Calculated properties

## hexagonal K$_{3}$Cl$_{2}$Br (#187)
GGA-PBE results
unit cell volume (6 atoms): 205.8 Å³
volume per atom: 34.29 Å³

## orthorhombic Cu$_{5}$Ge$_{2}$ (#63)
r²SCAN results
unit cell volume: 371.0 Å³
number of formula units Z: 4
volume per atom: 13.25 Å³

## NbRuB (P-62m)
GGA-PBEsol results
unit cell volume: 108.2 Å³
number of atoms in the cell: 9

## rhombohedral PbZn$_{6}$S$_{7}$ (#160)
r²SCAN results
unit cell volume (hexagonal axes, 42 atoms): 890.5 Å³
volume per atom: 21.20 Å³

## hexagonal InGaS$_{2}$ (#186)
rVV10 results
unit cell volume: 198.7 Å³
number of formula units Z: 2

## B5AsN4 (P1)
r2SCAN+rVV10 results
unit cell volume: 783.2 Å³
number of atoms in the cell: 80

## sulvanite-type Cu$_{3}$VTe$_{4}$ (#215)
vdW-DF results
unit cell volume (8 atoms): 223.2 Å³

## orthorhombic LaIrRh (#74)
r2SCAN+rVV10 results
unit cell volume (12 atoms): 223.5 Å³

## hexagonal Cr$_{2}$GaC (#194)
r2SCANh results
unit cell volume (8 atoms): 96.56 Å³

## monoclinic VMo$_{2}$ (#11)
PET-OMat-S (machine-learned potential) results
unit cell volume: 89.88 Å³
number of formula units Z: 2

## orthorhombic NbW (#65)
GGA-PBEsol results
unit cell volume: 65.72 Å³
number of atoms in the cell: 4

## trigonal BaCdO$_{2}$ (#152)
PBEsol0+SOC results
unit cell volume (12 atoms): 226.8 Å³

## orthorhombic ordered WSi$_{1.75}$Ge$_{0.25}$ (#44)
vdW-DF3-opt1 results
unit cell volume (24 atoms): 330.6 Å³

## WP2 (C2/m)
PET-MAD-S 1.6 (machine-learned potential) results
unit cell volume: 176.3 Å³
number of formula units Z: 4

## HfRhAu2 (P4/mmm)
SCAN results
unit cell volume: 65.77 Å³
number of formula units Z: 1

## β-InSe (P63/mmc)
r2SCAN+D3(BJ) results
unit cell volume (Z = 4): 237.4 Å³

## Ca3Co(CN)3 (R-3c)
r²SCAN results
unit cell volume (hexagonal axes): 921.0 Å³
number of formula units Z: 6

## rhombohedral perovskite PrAlO$_{3}$
r2SCAN+rVV10 results
unit cell volume (hexagonal axes): 320.1 Å³
number of formula units Z: 6

## monoclinic Rb$_{2}$NaRhI$_{4}$Br$_{2}$ (#12)
optB88-vdW results
unit cell volume (20 atoms): 739.2 Å³

## delta-LiAlO$_{2}$
r²SCAN results
unit cell volume (16 atoms): 123.6 Å³

## GaAl2N3 (Imm2)
HSE results
unit cell volume: 128.5 Å³
number of atoms in the cell: 12
volume per atom: 10.71 Å³

## cubic NbAg$_{7}$ (#225)
GGA-PBEsol results
unit cell volume: 541.2 Å³
number of atoms in the cell: 32

## rhombohedral ordered Ga$_{0.5}$Al$_{0.5}$P (#160)
PET-OMat-S (machine-learned potential) results
unit cell volume (hexagonal axes): 250.5 Å³
number of atoms in the cell: 12

## trigonal InGa$_{3}$N$_{3}$As (#156)
GGA-PBEsol results
unit cell volume (8 atoms): 119.1 Å³
volume per atom: 14.88 Å³